Cd₆S₃SeTe₂ in Pmm2 / MACE-MPA-0 (machine-learned potential) / unit cell volume (12 atoms): 361.3 Å³ / volume per atom: 30.11 Å³
AsO₃Ti in P2₁/c / r2SCAN+U+rVV10 / unit cell volume (20 atoms): 254.2 Å³
ordered Ge₀.₅Si₀.₅O₂ in Cc / revPBE / unit cell volume: 376.6 Å³ / number of atoms in the cell: 24
GaPtS in P2₁ / r2SCAN / unit cell volume: 207.7 Å³ / number of formula units Z: 4
IrRuSi₄Ti₄ in C2/m / AM05 / unit cell volume (Z = 2): 289.3 Å³ / volume per atom: 14.47 Å³
AgCdZr₂ in P4/mmm / optB86b-vdW / unit cell volume (Z = 1): 80.36 Å³
AgZn2GaSe4 in I-42m / r2SCAN+D4 / unit cell volume (16 atoms): 375.6 Å³
Cu₃O₁₆P₄Sr₃ in C2/c / r2SCAN+U / unit cell volume (Z = 4): 1376 Å³